Q: What does HSE06 give for NdTbCl3 [C2/m] (remark: 4f levels left out)?
A: The calculated electronic band gap is 1.13 eV.

Task: estimate the r²SCAN+rVV10 result for NaHIBr [Cm].
Answer: dNN(H–Br) 1.69 Å, dNN(H–I) 1.91 Å and dNN(Na–Br) 2.95 Å

Q: What does HSE06+SOC give for the interface of AlP0.875As0.125 with Ga0.75Al0.25P, (001) orientation, at the in-plane lattice constant of Ga0.75Al0.25P?
A: The CBO (Ga0.75Al0.25P − AlP0.875As0.125) is 0.477 eV, the VBO (AlP0.875As0.125 − Ga0.75Al0.25P) is -0.324 eV, the calculated energy gap of AlP0.875As0.125 is 2.087 eV and the calculated energy gap of Ga0.75Al0.25P is 2.239 eV.

Q: What does PET-OMat-S (machine-learned potential) give for W substituting for Ti in ZrTi2Mo [P4/mmm] (1 in 16)?
A: The energy of substitution is 0.05 eV.

Task: estimate the r²SCAN shifted to the HSE06 gap result for LaCuSnSe2S [Cmcm].
Answer: calculated E_onset − Eg 0.28 eV, direct absorption onset at α = 10 μm⁻¹ 2.57 eV, 589 nm absorption coefficient due to k-conserving transitions 1.3 per μm and ideal PCE at 0.5 μm absorber thickness (direct transitions only) 18.7 %

Q: What does r²SCAN+rVV10 give for Al2SbAs [Pmm2]?
A: The crystallographic density Dx is 4.03 g/cm3, the decomposition energy (negative if stable) is 30 meV atom⁻¹ and the cohesive energy is 3.73 eV atom⁻¹.

Task: estimate the r²SCAN+rVV10 result for C24H22N4O6 [P-1].
Answer: me* 4.40 m_0

Q: What does r²SCAN+rVV10 give for Ge4P3 [R-3m]?
A: The hyperbolic window width is 0.00 eV and the average interband ε₂ between 800 and 2500 nm is 45.

Task: estimate the r2SCAN result for a La21Mn8C12Sb7(100) slab [Fm-3m] (top layer La5Sb5, then 2 C and, on the other side, top layer 2 C, then 4 La).
Answer: average surface energy 0.87 J m-2 and mean tensile surface stress averaged over in-plane directions 0.8 N/m

Task: estimate the r2SCAN result for ErZnGa [P63mc].
Answer: imaginary part of the interband dielectric function at 3 eV 12 and imaginary part of the interband dielectric function at 5 eV 9.7

Q: What does r2SCAN give for BaCa2LaPd [P4/mmm]?
A: The real permittivity ε′ at 633 nm is -4.1 and the imaginary part of the dielectric function at 633 nm is 13.

Q: What does r2SCAN give for marcasite FeS2 [Pnnm]?
A: The me* is 1.50 m_0.

Task: estimate the HSE06 result for MgFeTeO6 [P312].
Answer: electronic dielectric constant 4.82, real part of the refractive index 2.20, n_max − n_min 0.498, sub-bandgap reflectance 0.140 and electronic polarizability volume 13.3 Å³ per formula unit

Task: estimate the r2SCAN result for Cr4Rh3Ir2 [C2/m].
Answer: mean atoms-in-molecules (AIM) charge on Cr 0.89 e, mean atoms-in-molecules (AIM) charge on Rh -0.54 e and mean atoms-in-molecules (AIM) charge on Ir -0.96 e

Task: estimate the r²SCAN+rVV10 result for Cs8O3Cl2 [C2/m].
Answer: energy above hull (E_hull) 47 meV atom⁻¹, cohesive energy 2.85 eV atom⁻¹ and crystallographic density Dx 4.00 g/cm3

Task: estimate the HSE06 result for RbCuInF6 [P312].
Answer: largest single-site spin moment (m_max) 0.789 μB